First-principles data

r2SCAN+rVV10 shifted to the HSE06 gap run on AlS [No. 12] finished: theoretical blueshift of the absorption onset from the bandgap = 1.13 eV, direct absorption onset at α = 10 μm⁻¹ = 3.96 eV, direct contribution to the absorption coefficient at 589 nm = 0.00 per μm, ideal solar cell efficiency for a 0.5 μm thick absorber with direct absorption only = 0.5 %
r2SCAN shifted to the HSE06 gap run on LuO6OsSr2 [No. 14] finished: theoretical blueshift of the absorption onset from the bandgap = 0.66 eV, direct absorption onset at α = 10 μm⁻¹ = 2.97 eV, direct contribution to the absorption coefficient at 589 nm = 0.00 per μm, ideal solar cell efficiency for a 0.5 μm thick absorber with direct absorption only = 6.4 %
r2SCAN+rVV10 shifted to the HSE06 gap run on CaCl8Na2Pu [No. 10] finished: theoretical blueshift of the absorption onset from the bandgap = 0.21 eV, direct absorption onset at α = 10 μm⁻¹ = 4.53 eV, direct contribution to the absorption coefficient at 589 nm = 0.30 per μm, ideal solar cell efficiency for a 0.5 μm thick absorber with direct absorption only = 17.1 %
r2SCAN shifted to the HSE06 gap run on AmFrO8P2 [No. 12] finished: theoretical blueshift of the absorption onset from the bandgap = 0.16 eV, direct absorption onset at α = 10 μm⁻¹ = 1.69 eV, direct contribution to the absorption coefficient at 589 nm = 24 per μm, ideal solar cell efficiency for a 0.5 μm thick absorber with direct absorption only = 27.5 %
r2SCAN+U shifted to the HSE06 gap run on CrO24P6Ti3V2 [No. 146] finished: theoretical blueshift of the absorption onset from the bandgap = 0.01 eV, direct absorption onset at α = 10 μm⁻¹ = 1.64 eV, direct contribution to the absorption coefficient at 589 nm = 1.4 per μm, ideal solar cell efficiency for a 0.5 μm thick absorber with direct absorption only = 20.1 %
r2SCAN+rVV10 shifted to the HSE06 gap run on K2AuAsS4 [P21/m] finished: theoretical blueshift of the absorption onset from the bandgap = 0.33 eV, direct absorption onset at α = 10 μm⁻¹ = 3.58 eV, direct contribution to the absorption coefficient at 589 nm = 0.95 per μm, ideal solar cell efficiency for a 0.5 μm thick absorber with direct absorption only = 19.0 %
r2SCAN+U shifted to the HSE06 gap run on Ba2InMoO6 [R-3m] finished: theoretical blueshift of the absorption onset from the bandgap = 0.10 eV, direct absorption onset at α = 10 μm⁻¹ = 3.85 eV, direct contribution to the absorption coefficient at 589 nm = 5.3 per μm, ideal solar cell efficiency for a 0.5 μm thick absorber with direct absorption only = 17.4 %
r2SCAN+rVV10 shifted to the HSE06 gap run on Co2Cs2PtSe4 [No. 69] finished: theoretical blueshift of the absorption onset from the bandgap = 0.18 eV, direct absorption onset at α = 10 μm⁻¹ = 2.45 eV, direct contribution to the absorption coefficient at 589 nm = 2.3 per μm, ideal solar cell efficiency for a 0.5 μm thick absorber with direct absorption only = 19.5 %
r2SCAN+rVV10 shifted to the HSE06 gap run on CdS [No. 136] finished: theoretical blueshift of the absorption onset from the bandgap = 0.02 eV, direct absorption onset at α = 10 μm⁻¹ = 3.52 eV, direct contribution to the absorption coefficient at 589 nm = 0.00 per μm, ideal solar cell efficiency for a 0.5 μm thick absorber with direct absorption only = 15.3 %
r2SCAN+U shifted to the HSE06 gap run on SrLa2Co3O9 [P-1] finished: theoretical blueshift of the absorption onset from the bandgap = 0.24 eV, direct absorption onset at α = 10 μm⁻¹ = 2.11 eV, direct contribution to the absorption coefficient at 589 nm = 9.5 per μm, ideal solar cell efficiency for a 0.5 μm thick absorber with direct absorption only = 24.6 %
r2SCAN shifted to the HSE06 gap run on MgTa2N4 [Cmcm] finished: theoretical blueshift of the absorption onset from the bandgap = 0.86 eV, direct absorption onset at α = 10 μm⁻¹ = 2.41 eV, direct contribution to the absorption coefficient at 589 nm = 0.58 per μm, ideal solar cell efficiency for a 0.5 μm thick absorber with direct absorption only = 10.8 %
r2SCAN shifted to the HSE06 gap run on La4FeOS6 [Cm] finished: theoretical blueshift of the absorption onset from the bandgap = 0.40 eV, direct absorption onset at α = 10 μm⁻¹ = 2.35 eV, direct contribution to the absorption coefficient at 589 nm = 0.028 per μm, ideal solar cell efficiency for a 0.5 μm thick absorber with direct absorption only = 13.9 %
r2SCAN+rVV10 shifted to the HSE06 gap run on Cs2NpO2Br4 [C2/m] finished: theoretical blueshift of the absorption onset from the bandgap = 0.46 eV, direct absorption onset at α = 10 μm⁻¹ = 3.24 eV, direct contribution to the absorption coefficient at 589 nm = 0.00 per μm, ideal solar cell efficiency for a 0.5 μm thick absorber with direct absorption only = 3.8 %
r2SCAN+rVV10 shifted to the HSE06 gap run on ordered Hg0.5Zn0.5Te [No. 122] finished: theoretical blueshift of the absorption onset from the bandgap = 0.06 eV, direct absorption onset at α = 10 μm⁻¹ = 2.31 eV, direct contribution to the absorption coefficient at 589 nm = 7.7 per μm, ideal solar cell efficiency for a 0.5 μm thick absorber with direct absorption only = 30.0 %
r2SCAN+U shifted to the HSE06 gap run on U2O2Cl5 [Cmmm] finished: theoretical blueshift of the absorption onset from the bandgap = 0.01 eV, direct absorption onset at α = 10 μm⁻¹ = 1.35 eV, direct contribution to the absorption coefficient at 589 nm = 0.00 per μm
r2SCAN shifted to the HSE06 gap + spin-orbit coupling run on Bi2Ge2Se5 [No. 164] finished: theoretical blueshift of the absorption onset from the bandgap = 0.16 eV, direct absorption onset at α = 10 μm⁻¹ = 1.10 eV, direct contribution to the absorption coefficient at 589 nm = 59 per μm, ideal solar cell efficiency for a 0.5 μm thick absorber with direct absorption only = 9.9 %
r2SCAN+rVV10 shifted to the HSE06 gap run on HfSe3Tl2 [No. 11] finished: theoretical blueshift of the absorption onset from the bandgap = 0.61 eV, direct absorption onset at α = 10 μm⁻¹ = 2.27 eV, direct contribution to the absorption coefficient at 589 nm = 3.6 per μm, ideal solar cell efficiency for a 0.5 μm thick absorber with direct absorption only = 18.4 %
r2SCAN+rVV10 shifted to the HSE06 gap run on K2LaPuS4 [No. 10] finished: theoretical blueshift of the absorption onset from the bandgap = 0.38 eV, direct absorption onset at α = 10 μm⁻¹ = 3.51 eV, direct contribution to the absorption coefficient at 589 nm = 0.00 per μm, ideal solar cell efficiency for a 0.5 μm thick absorber with direct absorption only = 9.7 %
r2SCAN+rVV10 shifted to the HSE06 gap run on K2MgPo4Sn [No. 121] finished: theoretical blueshift of the absorption onset from the bandgap = 0.79 eV, direct absorption onset at α = 10 μm⁻¹ = 2.10 eV, direct contribution to the absorption coefficient at 589 nm = 11 per μm, ideal solar cell efficiency for a 0.5 μm thick absorber with direct absorption only = 14.2 %
r2SCAN+U shifted to the HSE06 gap run on CaFeO3 [No. 2] finished: theoretical blueshift of the absorption onset from the bandgap = 0.11 eV, direct absorption onset at α = 10 μm⁻¹ = 3.25 eV, direct contribution to the absorption coefficient at 589 nm = 0.00 per μm, ideal solar cell efficiency for a 0.5 μm thick absorber with direct absorption only = 10.0 %
r2SCAN+rVV10 shifted to the HSE06 gap run on LaPuS4Tl2 [No. 10] finished: theoretical blueshift of the absorption onset from the bandgap = 0.20 eV, direct absorption onset at α = 10 μm⁻¹ = 3.68 eV, direct contribution to the absorption coefficient at 589 nm = 0.00 per μm, ideal solar cell efficiency for a 0.5 μm thick absorber with direct absorption only = 5.9 %
r2SCAN+rVV10 shifted to the HSE06 gap run on Ce3NpS8Tl4 [No. 166] finished: theoretical blueshift of the absorption onset from the bandgap = 0.08 eV, direct absorption onset at α = 10 μm⁻¹ = 3.28 eV, direct contribution to the absorption coefficient at 589 nm = 0.00 per μm, ideal solar cell efficiency for a 0.5 μm thick absorber with direct absorption only = 11.6 %
r2SCAN+rVV10 shifted to the HSE06 gap run on RbTlSnI4 [I4mm] finished: theoretical blueshift of the absorption onset from the bandgap = 0.01 eV, direct absorption onset at α = 10 μm⁻¹ = 1.82 eV, direct contribution to the absorption coefficient at 589 nm = 13 per μm, ideal solar cell efficiency for a 0.5 μm thick absorber with direct absorption only = 33.0 %
r2SCAN shifted to the HSE06 gap run on Ba2F2Se3V [No. 62] finished: theoretical blueshift of the absorption onset from the bandgap = 0.05 eV, direct absorption onset at α = 10 μm⁻¹ = 2.77 eV, direct contribution to the absorption coefficient at 589 nm = 1.6 per μm, ideal solar cell efficiency for a 0.5 μm thick absorber with direct absorption only = 13.3 %